First-principles data

triclinic ordered GeSe0.875S0.125 (space group P-1) / r2SCAN+rVV10 / elastic constant (C11) 97.2 GPa / elastic constant (C12) 17.4 GPa / elastic constant (C13) 10.7 GPa / elastic constant (C22) 71.5 GPa / elastic constant (C23) 9.4 GPa / elastic constant (C33) 48.4 GPa
monoclinic Y6Ge2AsTe3 (space group C2/m) / r2SCAN+rVV10 / elastic constant (C11) 155 GPa / elastic constant (C12) 23.0 GPa / elastic constant (C13) 29.2 GPa / elastic constant (C22) 131 GPa / elastic constant (C23) 58.1 GPa / elastic constant (C33) 122 GPa
AgInTeSe (space group Cc) / r2SCAN+rVV10 / elastic constant (C11) 68.7 GPa / elastic constant (C12) 32.5 GPa / elastic constant (C13) 43.3 GPa / elastic constant (C22) 70.5 GPa / elastic constant (C23) 44.2 GPa / elastic constant (C33) 58.5 GPa
C5H11CuNO7S (space group P21) / r2SCAN+rVV10 / elastic constant (C46) -2.5 GPa
orthorhombic ZnBaTe2O7 (space group Ama2) / DFT (r2SCAN) / elastic constant (C44) 28.0 GPa / elastic constant (C55) 37.9 GPa / elastic constant (C66) 30.7 GPa
triclinic Fe3Cr2SbP6O24 (space group P1) / r2SCAN+U / elastic constant (C24) 11.5 GPa / elastic constant (C25) -0.9 GPa / elastic constant (C26) 22.9 GPa / elastic constant (C34) 11.0 GPa / elastic constant (C35) -17.6 GPa / elastic constant (C36) 7.2 GPa
tetragonal rubidium tetrafluoroaluminate (RbAlF4) (space group P4/mbm) / DFT (r2SCAN) / elastic constant (C11) 107 GPa / elastic constant (C12) 29.3 GPa / elastic constant (C13) 24.9 GPa / elastic constant (C33) 93.8 GPa / elastic constant (C44) 24.2 GPa / elastic constant (C66) 72.1 GPa
triclinic KTe2F9 (space group P-1) / r2SCAN+rVV10 / elastic constant (C11) 36.1 GPa / elastic constant (C12) 14.5 GPa / elastic constant (C13) 17.9 GPa / elastic constant (C22) 38.2 GPa / elastic constant (C23) 25.2 GPa / elastic constant (C33) 45.6 GPa
rhombohedral Ga8Pt6Si (space group R-3) / DFT (r2SCAN) / elastic constant (C11) 205 GPa / elastic constant (C12) 125 GPa / elastic constant (C13) 130 GPa / elastic constant (C33) 218 GPa / elastic constant (C44) 55.3 GPa / elastic constant (C14) 0.1 GPa
orthorhombic Zn2Co2Mo (space group Cmmm) / DFT (r2SCAN) (remark: elastically unstable) / elastic constant (C44) -117 GPa / elastic constant (C55) 66.5 GPa / elastic constant (C66) 97.3 GPa
trigonal cobalt(II) fluorosulfate (CoS2O6F2) (space group P-3) / r2SCAN+U+rVV10 / elastic constant (C11) 60.2 GPa / elastic constant (C12) 5.3 GPa / elastic constant (C13) 14.8 GPa / elastic constant (C33) 31.3 GPa / elastic constant (C44) 17.1 GPa / elastic constant (C14) -6.7 GPa
tetragonal Au2CaF8 (space group P4/mcc) / DFT (r2SCAN) / elastic constant (C11) 39.0 GPa / elastic constant (C12) 1.2 GPa / elastic constant (C13) 16.6 GPa / elastic constant (C33) 61.3 GPa / elastic constant (C44) 21.5 GPa / elastic constant (C66) 13.9 GPa
Ca2NiN2 (space group C2/m) / DFT (r2SCAN) / elastic constant (C11) 138 GPa / elastic constant (C12) 49.3 GPa / elastic constant (C13) 28.8 GPa / elastic constant (C22) 211 GPa / elastic constant (C23) 44.0 GPa / elastic constant (C33) 179 GPa
tetragonal Pd5MgTe (space group P4/mmm) / DFT (r2SCAN) / elastic constant (C11) 182 GPa / elastic constant (C12) 99.5 GPa / elastic constant (C13) 119 GPa / elastic constant (C33) 176 GPa / elastic constant (C44) 71.1 GPa / elastic constant (C66) 56.6 GPa
orthorhombic PtIrLa (space group Imma) / DFT (r2SCAN) / elastic constant (C44) 79.8 GPa / elastic constant (C55) 78.1 GPa / elastic constant (C66) 53.7 GPa
orthorhombic GaAuLa2 (space group Amm2) / DFT (r2SCAN) / elastic constant (C11) 85.8 GPa / elastic constant (C12) 54.7 GPa / elastic constant (C13) 38.5 GPa / elastic constant (C22) 67.7 GPa / elastic constant (C23) 49.6 GPa / elastic constant (C33) 74.6 GPa